DFT results

When ScWV4 (F-43m) is calculated with HSE12, the cell volume V is 354.4 Å³ and the number of atoms in the cell is 24.
When Y5Ag (P4/mmm, #123) is calculated with SevenNet-0 (machine-learned potential), the unit cell volume is 180.0 Å³, the number of formula units Z is 1 and the volume per atom is 30.00 Å³.
We ran DFT (PBE) on Ba2LaP2 (P-3m1) and found that its unit cell volume is 199.5 Å³ and its number of formula units Z is 1.
When MnGeO4 (C2/m, #12) is calculated with rVV10, the volume of the unit cell (12 atoms) is 132.2 Å³ and the volume per atom is 11.01 Å³.
When La2C2Se (C2/c, #15) is calculated with DFT (PBEsol), the unit cell volume is 420.0 Å³ and the number of atoms in the cell is 20.
We ran DFT (PBEsol) on Co5Rh6Al5 (Pmma, #51) and found that its volume of the conventional unit cell (32 atoms) is 396.5 Å³.
When PdCoNi6 (P4/mmm, #123) is calculated with DFT (PBEsol), the unit cell volume is 87.68 Å³ and the number of formula units Z is 1.
When LuInN2 (P4/mmm, #123) is calculated with PET-OMAD-S (machine-learned potential), the conventional cell volume is 50.85 Å³ and the number of atoms in the cell is 4.
When Al4B3P3As4 (R3m, #160) is calculated with PET-MAD-S 1.6 (machine-learned potential), the volume of the unit cell (hexagonal axes, Z = 3) is 754.2 Å³ and the volume per atom is 17.96 Å³.
We ran DFT (r2SCAN) on In24V7PO56 (Fmm2) and found that its conventional cell volume (Z = 4) is 4164 Å³ and its volume per atom is 11.83 Å³.
We ran PW91 on RhCo (R-3m, #166) and found that its unit-cell volume (hexagonal axes, Z = 3) is 76.78 Å³.
When Ga4As3Sb (I-42m, #121) is calculated with DFT (PBEsol), the cell volume is 384.6 Å³ and the number of atoms in the cell is 16.
When TiPdNiAu (I-4m2, #119) is calculated with DFT (PBEsol), the unit cell volume is 112.8 Å³, the number of atoms in the cell is 8 and the volume per atom is 14.10 Å³.
When Sb2SSeTe (R3m, #160) is calculated with PBE+D3, the volume of the unit cell (hexagonal axes, Z = 3) is 422.0 Å³ and the volume per atom is 28.13 Å³.
We ran DFT (r2SCAN) on LaZr2Pt2 (I4/mmm, #139) and found that its unit cell volume is 235.6 Å³, its number of formula units Z is 2 and its volume per atom is 23.56 Å³.
We ran DFT (r2SCAN) on NiRhZnGa (F-43m, #216) and found that its conventional cell volume (Z = 4) is 202.2 Å³.
When Ti8Co17Al7 (Fm-3m) is calculated with DFT (r2SCAN), the cell volume V is 1569 Å³ and the number of formula units Z is 4.
We ran DFT (PBEsol) on Ta2NbAu (P4/mmm, #123) and found that its unit cell volume (4 atoms) is 69.60 Å³.
When W2CoP2 (P-4m2, #115) is calculated with DFT (r2SCAN), the volume of the conventional unit cell is 67.35 Å³ and the number of formula units Z is 1.
When BaCaAu4Si4 (Cmmm) is calculated with SevenNet-0 (machine-learned potential), the unit cell volume is 413.1 Å³ and the number of formula units Z is 2.
When Sn3GeSe4 (Imma, #74) is calculated with DFT (r2SCAN), the cell volume is 879.2 Å³ and the number of atoms in the cell is 32.
When Li6MgTe4 (R-3m, #166) is calculated with r²SCAN+rVV10, the unit cell volume (hexagonal axes) is 762.0 Å³ and the number of atoms in the cell is 33.
When CsMo2Br6Cl (I41/amd, #141) is calculated with r²SCAN+U, the cell volume V (Z = 4) is 1251 Å³ and the volume per atom is 31.27 Å³.
We ran r²SCAN+rVV10 on Li3CaMnN3 (R-3, #148) and found that its conventional cell volume (hexagonal axes) is 513.1 Å³ and its number of atoms in the cell is 48.